DFT results

| Crystal | Space group | System | Functional | Result |
|---|---|---|---|---|
| SnSSe | P3m1 | atomically thin sheet, 1 ML | PET-MAD-S 1.6+D3(BJ) (machine-learned potential) | energy of cleavage 0.30 J/m2 |
| LaOCl | P4/nmm | under 1.5 GPa pressure | PBEsol+D3 | effective mass of electrons 0.65 m_0 |
| Mg$_4$Ba | I4/mmm | - | r2SCAN meta-GGA | formation enthalpy 0.03 eV per atom |
| NaMgP | P63/mmc | - | HSE06 hybrid DFT | theoretical direct gap E$_g$^dir 1.95 eV |